Computed values

Q: What does MACE-MPA-0 (machine-learned potential) give for NbRu [P63/mmc]?
A: The unit cell volume is 72.27 Å³ and the number of atoms in the cell is 4.

Task: estimate the r2SCAN+rVV10 result for Sr2Au3Hg [Cm].
Answer: volume of the unit cell 298.9 Å³, number of formula units Z 2 and volume per atom 24.91 Å³

Q: What does optB88-vdW give for ZnF2 [R-3m, No. 166]?
A: The unit cell volume (hexagonal axes, Z = 3) is 105.8 Å³.

Q: What does r2SCAN+D3(BJ) give for VTe4 [C2/c, No. 15]?
A: The volume of the unit cell (Z = 8) is 1254 Å³.

Q: What does DFT-PBE give for C15 Mg2Th?
A: The unit cell volume is 626.9 Å³ and the number of formula units Z is 8.

Task: estimate the DFT-r2SCAN result for PtNi5Co6 [Immm, No. 71].
Answer: cell volume V 266.6 Å³, number of formula units Z 2 and volume per atom 11.11 Å³

Q: What does EAM (force field) give for W4Ti [Fmmm, No. 69]?
A: The cell volume V (Z = 4) is 323.8 Å³.

Task: estimate the DFT-r2SCAN result for Ga4NiTb [Cmcm, No. 63].
Answer: cell volume V (24 atoms) 403.2 Å³